First-principles data

Formula  Symmetry  Method  Remark  Result
tetragonal magnesium gallium selenide  P-42m  DFT-HSE06  -  volume of the unit cell (Z = 1) 178.2 Å³; volume per atom 25.46 Å³
orthorhombic W$_{2}$Ta  Fmmm  EAM (force field)  -  unit cell volume (12 atoms) 197.4 Å³
γ-InSe  R3m  rVV10  -  volume of the conventional unit cell (hexagonal axes, Z = 6) 369.5 Å³; volume per atom 30.79 Å³
tetragonal vanadyl arsenate  P4/n  r2SCAN+U  -  unit cell volume (Z = 2) 172.2 Å³
rhombohedral Sc$_{8}$HfN$_{6}$  R-3  DFT-r2SCAN  -  volume of the unit cell (hexagonal axes) 635.4 Å³; number of atoms in the cell 45
triclinic Mg$_{8}$Cd$_{15}$GeS$_{24}$  P1  r2SCANh  -  unit cell volume 1173 Å³; number of atoms in the cell 48
VMoCo2Si2  P-4m2  DFT-PBE  -  conventional cell volume (6 atoms) 82.39 Å³
argyrodite Li$_{6}$PO$_{5}$Cl  -  SevenNet-0 (machine-learned potential)  -  volume of the unit cell (52 atoms) 578.9 Å³
orthorhombic CaMn$_{2}$AsN  Cmcm  DFT-r2SCAN  -  volume of the conventional unit cell (20 atoms) 318.4 Å³
C40 chromium disilicide  -  DFT-HSE06  -  cell volume V 102.7 Å³; number of formula units Z 3
Y2Fe3CoGe4  C222  MACE-MPA-0 (machine-learned potential)  -  volume of the unit cell 318.3 Å³; number of formula units Z 2
trigonal Ru$_{4}$CuNi  P3m1  PET-OMat-S (machine-learned potential)  -  cell volume V 79.06 Å³; number of formula units Z 1
tetragonal CuGa$_{2}$PSe$_{2}$  I-4m2  DFT-r2SCAN  -  unit cell volume 255.3 Å³; number of atoms in the cell 12
cubic Ba$_{2}$FeAgO$_{6}$  Fm-3m  WC  not the ground state  volume of the unit cell 525.6 Å³; number of formula units Z 4
double perovskite Ba$_{2}$YSbO$_{6}$  -  DFT-HSE06  -  conventional cell volume (Z = 4) 595.6 Å³
MnFe2Nb2O8  C2/c  PBE+U  -  volume of the conventional unit cell (Z = 4) 632.8 Å³
MnNi4Ge  C2/m  DFT-r2SCAN  -  cell volume 136.5 Å³; number of atoms in the cell 12
Ga2AlN3  P3m1  PBE+D4  -  unit cell volume (Z = 1) 66.43 Å³
2H-SiGe  -  PBE+SOC  -  conventional cell volume 88.42 Å³; number of formula units Z 2; volume per atom 22.10 Å³
monoclinic Sr$_{2}$HfPbO$_{6}$  P2$_{1}$/c  DFT-PBEsol  -  unit cell volume (20 atoms) 280.1 Å³; volume per atom 14.01 Å³
tetragonal Ti$_{2}$Rh$_{2}$Co$_{2}$ZnAl  P-4m2  DFT-r2SCAN  -  unit cell volume (Z = 1) 103.9 Å³; volume per atom 12.99 Å³
monoclinic Hg$_{3}$S$_{2}$Te  Cc  PET-OMAD-S (machine-learned potential)  -  volume of the unit cell (Z = 4) 674.7 Å³; volume per atom 28.11 Å³
cubic neptunium dihydride  Fm-3m  DFT-PBEsol  not the ground state  unit cell volume (Z = 4) 136.1 Å³
orthorhombic NiAuIn  Imma  OFR2  -  volume of the unit cell (Z = 4) 216.1 Å³; volume per atom 18.01 Å³
tetragonal ScAu$_{5}$  P4/mmm  optB88-vdW  -  conventional cell volume 111.1 Å³; number of atoms in the cell 6
monoclinic TlAg$_{2}$NiF$_{8}$  P2/m  r2SCAN+U  -  cell volume V 177.2 Å³; number of atoms in the cell 12
tetragonal FePd$_{2}$Ni$_{5}$  I4/mmm  PET-OMat-S (machine-learned potential)  -  unit cell volume 193.6 Å³; number of formula units Z 2
B2PSb  R3m  DFT-PBEsol  -  unit-cell volume (hexagonal axes) 175.4 Å³; number of formula units Z 3; volume per atom 14.62 Å³
orthorhombic ZnNi$_{2}$V$_{2}$O$_{8}$  Cmce  DFT-r2SCAN  -  unit cell volume 556.8 Å³; number of formula units Z 4; volume per atom 10.71 Å³
trigonal In$_{2}$Al$_{4}$N$_{3}$Sb$_{3}$  P3m1  PET-OMat-S (machine-learned potential)  -  volume of the unit cell 242.8 Å³; number of atoms in the cell 12; volume per atom 20.23 Å³
cubic Ti$_{3}$Rh  Pm-3n  DFT-r2SCAN  -  unit cell volume (Z = 2) 125.8 Å³; volume per atom 15.72 Å³
hexagonal Nb$_{4}$AlC$_{2}$  P6$_{3}$/mmc  DFT-r2SCAN  -  volume of the conventional unit cell 202.2 Å³; number of formula units Z 2